Computed values

* EuRb$_{4}$Si$_{2}$Te$_{6}$ [No. 146]: DFT-PBE unit cell volume (hexagonal axes) 1580 Å³, number of formula units Z 3, volume per atom 40.51 Å³
* cubic perovskite AlYO$_{3}$: DFT (r2SCAN) unit cell volume (5 atoms) 49.88 Å³
* CuCa$_{2}$O$_{3}$ [No. 71]: SevenNet-0 (machine-learned potential) unit cell volume (Z = 2) 153.0 Å³
* AlPtMg$_{2}$ [No. 194]: DFT-PBEsol unit cell volume (Z = 2) 140.7 Å³
* BiKTe$_{2}$ [No. 166]: DFT (r2SCAN) unit cell volume (hexagonal axes, 12 atoms) 446.9 Å³, volume per atom 37.24 Å³
* PbB2HfO6 [R-3]: hybrid DFT (HSE06) unit cell volume (hexagonal axes, 30 atoms) 369.4 Å³
* MgFe$_{2}$O$_{9}$As$_{2}$ [No. 62]: r2SCAN+U unit cell volume (Z = 4) 692.2 Å³
* Fe$_{3}$Ta$_{2}$Nb [No. 123]: DFT (LDA) unit cell volume (Z = 1) 80.99 Å³
* ZnAlAsO [Pca21]: hybrid DFT (HSE06) unit cell volume (Z = 4) 264.6 Å³
* FeCr$_{3}$ [No. 63]: DFT (r2SCAN) (remark: doubtful) unit cell volume (16 atoms) 196.3 Å³
* Cd$_{2}$Cu$_{9}$Ge [No. 123]: r2SCAN+SOC unit cell volume (Z = 1) 157.6 Å³
* Mn$_{3}$LiO$_{6}$ [No. 12]: CHGNet 0.3.0 (machine-learned potential) unit cell volume 231.5 Å³, number of atoms in the cell 20